zinc hydroxyfluoride (#62) by derived from HSE06, and from the study of self-trapping (r2SCAN, with the carrier's self-interaction removed), with any spin-orbit correction -> calculated conduction band minimum relative to the small hole polaron level, with any spin-orbit correction to Eg 3.07 eV
PtSe2Te2V (#187) by r2SCAN+rVV10 -> calculated energy band gap 0.00 eV
MnFe3 (P63/mmc), (0001) surface, 5.8 Å film by HSE06 -> electron work function 4.59 eV
O6PdSrTe (#149) by r2SCAN -> largest linear electro-optic coefficient 1.22 pm/V, largest product of the cubed refractive index and the Pockels coefficient 14.1 pm/V, max. EO figure of merit n³r/εr (εr parallel to the field) 1.29 pm/V
Ho3O7Re (#20) by r2SCAN -> mean atomic volume 12.9 Å3/atom
brownmillerite barium indate, N incorporated on the O sublattice, crystallographic site 4b, atomic coordinates (0.25, 0.63, 0.37) by r2SCAN with HSE06 band edges -> zero-phonon line (ZPL) for hole capture at q = -1 1.41 eV, Franck-Condon shift dFC for capture of a hole by a center of charge -1 0.69 eV, average phonon energy ⟨ħω⟩ for hole trapping at a defect of charge -1 46 meV, Huang–Rhys factor S (lower bound, hole capture, q = -1) 15.0, classical activation barrier to radiationless hole capture at a centre of charge -1 0.19 eV, peak photon energy emitted if hole capture by the -1 charge state is radiative 0.72 eV
NiPrSi (#129) by PBEsol+DMFT -> largest persistent d-electron local moment in the paramagnet 0.072 μB, largest unscreened (instantaneous) d-shell local moment 1.000 μB, quasiparticle mass renormalisation 1.135
FeP4Ru (#10) by r2SCAN -> vib. free energy (50 K) 59 meV atom⁻¹, vib. free energy (100 K) 59 meV atom⁻¹, vib. free energy (200 K) 52 meV atom⁻¹, vib. free energy (298 K) 37 meV atom⁻¹, vib. free energy (600 K) -46 meV atom⁻¹, vib. free energy (1000 K) -213 meV atom⁻¹
o-zirconium(IV) nitride by HSE06 -> total magnetic moment per atom 0.00 μ_B/atom
sodium orthotellurate (#148) by diffusion Monte Carlo on cohesion (with LDA's fixed nodes, against r2SCAN) -> change in cohesive energy on going from DFT to diffusion QMC -0.05 eV atom⁻¹
F6MgRb2Zn (#225) by HSE06 (remark: doubtful) -> directional harmonic mean hole mass ⟨1/mh*⟩⁻¹ 6.537 m_0
AgAuSn4 (#119) by r2SCAN -> calculated band gap with SOC 0.00 eV
YCuW2O8 (P-1), interstitial H, in the growth that favours it most by r2SCAN with HSE06 band edges -> defect formation energy E^f for a mid-gap Fermi level 1.11 eV
Co2CrNi5 (#55) by r2SCAN -> ωp 4.19 eV, RMS Fermi velocity 2.57 ×10⁵ m/s, λ × ρ0 8.87 ×10⁻¹⁶ Ω m², minimum unscreened plasma frequency 3.65 eV, highest plasma frequency ωp in any direction 4.85 eV, best-axis ρλ 6.56 ×10⁻¹⁶ Ω m²
LiNiO2 (C2/m) by r2SCAN+U -> maximum on-site magnetic moment 0.97 μB, magnetisation μ0M 0.00 T, FM stabilisation energy against the most favourable competing order -6.5 meV per magnetic atom
Cs2MoO2S2 (#15), (001)-plane biaxial strain: -3.6% by r2SCAN -> calculated energy band gap 2.49 eV